Computed values

Within r2SCAN meta-GGA, Y2Pd2Sn (space group C2/c) is found to have a D(E<sub>F</sub>) with spin-orbit interaction of 0.41 per eV per atom.
F on S's site in HgZnS2 (space group Cm) (site 2a at 0.67 0 0.52, in the growth that favours it most) was studied in r2SCAN with HSE06 band edges, where its formation energy (E<sub>F</sub> = E<sub>g</sub>/2) equals 0.57 eV.
Within BEEF-vdW, YPdHgGe<sub>2</sub> (space group I-4m2) is found to have a heat of formation of -0.33 eV atom⁻¹.
Within r2SCAN meta-GGA, a (221) slab of L12 trinickel aluminide is found to have a specific surface energy of 2.38 J/m².